Computed values

With DD-RSH-CAM, we obtain for a W-on-Ta substitution (WTa) in M'-type LuTaO4 a (+/0) defect level above the top of the valence band of 4.19 eV, a donor ionization energy (+/0) of 2.76 eV, an acceptor ionization energy (0/−) of 5.16 eV and a (0/−) defect level below the bottom of the conduction band of 1.80 eV. Calculations on NdMn3V4O12 in R-3 with r2SCAN+U yield a Curie point with 4f moments omitted of 324 K, a MFA critical temperature neglecting the 4f magnetic moments of 469 K, a θ_CW without 4f moments of 353 K, a magnon energy bandwidth of 217 meV, a magnon stiffness of 125 meV Å² and an A_exch of 4.8 pJ/m. With r²SCAN, we obtain for RuPdZnAl in F-43m an E_f of -0.58 eV atom⁻¹. Calculations on HfTiSnS6 in R-3, No. 148 (uniaxially strained by +2.25% along [11-20], zero transverse strain) with r2SCAN+D3(BJ) yield an E_strained − E_unstrained of 4.009 meV per atom and an axial stress under uniaxial loading (tensile positive) of 2.755 GPa. With r²SCAN, we obtain for the Mössbauer signal from 119Sn nuclei in Ga3Sn2 in R-3m, No. 166 a Sn isomer shift δ (vs. CaSnO3 or SnO2) of 2.54 mm/s, a quadrupole splitting (QS) at the Sn site of 0.26 mm/s, a tin electric field gradient (V_zz) of -3.10 ×10²¹ V/m² and a η_Q(Sn) of 0.00. Calculations on Nd2Rh3Al9 in Cmcm with GGA-PBEsol yield a G of 78 GPa and a modulus of elasticity of 192 GPa. Calculations on Cu4Zn3Ga in P4/mmm with r²SCAN yield an orbital-resolved DOS at E_F for Cu 3d (eV⁻¹ per Cu atom) of 0.065, an orbital-resolved DOS at E_F for Zn 3d (eV⁻¹ per Zn atom) of 0.007, an orbital-resolved DOS at E_F for Ga 4s (eV⁻¹ per Ga atom) of 0.062 and an orbital-resolved DOS at E_F for Ga 4p (eV⁻¹ per Ga atom) of 0.35. With r2SCAN+U, we obtain for CuMn2CrO6 in P1, No. 1 a cell volume per atom of 9.9 Å³/atom. Calculations on CaLa5P6 in C2/m, No. 12 with r2SCAN+rVV10 yield an average net Bader charge per Ca atom of 1.46 e, an average net Bader charge per La atom of 1.71 e and an average net Bader charge per P atom of -1.67 e. Calculations on Mg2Ga3AlO8 in R3m (-1.5% biaxial strain in the (0001) plane) with HSE06 yield a calculated electronic band gap of 5.12 eV. With r²SCAN, we obtain for LaAu5Ga2Sn in P4/mmm, No. 123 a DOS at E_F with SOC of 0.38 per eV per atom. With r2SCAN+rVV10, we obtain for Y5SiSe5 in C2/m, No. 12 a maximum ρλ over the transport axes of 48.0 ×10⁻¹⁶ Ω m². Calculations on Ba2Fe2As2N in C2/m, No. 12 with r²SCAN yield an electron DOS effective mass of 1.5 m_0, a CB effective density of states at 300 K of 4.8e+19 cm⁻³, an E(next same-spin CB) − E(lowest CB) of 0.22 eV, an effective mass of holes of 3.3 m_0, a valence-band density-of-states effective mass of 7.3 m_0 and a VB effective density of states at 300 K of 5e+20 cm⁻³. Calculations on Cs3LaBr6 in C2/c, No. 15 with r2SCAN+rVV10 yield a per-atom electron population of the occupied Cs(5p) states of 6.0, a VBM-referenced center of mass of the occupied Cs 5p partial DOS of -6.51 eV, a per-atom electron population of the occupied La(5d) states of 1.6, a per-atom electron population of the occupied La(4f) states of 0.2, a VBM-referenced center of mass of the occupied La 4f partial DOS of -0.60 eV and a per-atom electron population of the occupied Br(4p) states of 5.6. Calculations on amorphous Hf39Al21La20Ti20 oxide with r2SCAN+rVV10 (remark: a learned potential made the glass) yield a Cahill-Pohl minimum thermal conductivity at 300 K of 0.99 W m-1 K-1, a Cahill–Pohl κ_min in the high-temperature limit of 1.1 W m-1 K-1, a longitudinal acoustic velocity of 5.34 km/s and a transverse acoustic velocity of 2.77 km/s. With r²SCAN, we obtain for SrAgZn in C2/m, No. 12 a R(450 nm) of 69 %, a R(550 nm) of 69 %, a R(633 nm) of 64 % and a R(650 nm) of 64 %. With r2SCAN+U, we obtain for Li4Ni3Mn3Te2O16 in Cm, No. 8 an average net Bader charge per Li atom of 0.90 e, an average net Bader charge per Ni atom of 1.33 e, an average net Bader charge per Mn atom of 1.89 e, an average net Bader charge per Te atom of 3.37 e and an average net Bader charge per O atom of -1.25 e. With r²SCAN, we obtain for Co6Pt18BP3 in P4/mmm a net spin moment of 0.61 μB per atom. With r²SCAN, we obtain for CoGa2Al6 in P-62m an average net Bader charge per Co atom of -4.48 e, an average net Bader charge per Ga atom of -1.80 e and an average net Bader charge per Al atom of 1.35 e. With r²SCAN, we obtain for the 193Ir Mössbauer spectrum of MnRu3Ir12 in P4/mmm an average Mössbauer isomer shift (IS) referenced to iridium metal of 0.41 mm/s. Calculations on Tb4N2Se3 in C2/m, No. 12 (temp. 600 K) with r²SCAN yield a phononic part of the thermal conductivity for heat flow along the crystallographic a axis of 1.9 W m-1 K-1, a LTC along the b-axis of 3.3 W m-1 K-1 and a LTC along the c-axis of 2.1 W m-1 K-1. Calculations on Sc4CoAu2Ga in R-3m, No. 166 with HSE06 yield an E_f of -0.57 eV atom⁻¹. With r2SCAN with HSE06 band edges, we obtain for F on S's site in InPS4 in I-4 a (+/−) defect level above the top of the valence band of 2.06 eV and a (+/−) defect level below the bottom of the conduction band of 1.43 eV. With r²SCAN, we obtain for (NH4)2NaGaF6 in Fm-3m, No. 225 a G of 18.1 GPa, a modulus of elasticity of 47.9 GPa, a negative ratio of transverse to axial strain of 0.32, a theoretical density of 2.66 g/cm^3, a bulk modulus of 44.7 GPa and a Ranganathan–Ostoja-Starzewski anisotropy index of 0.03.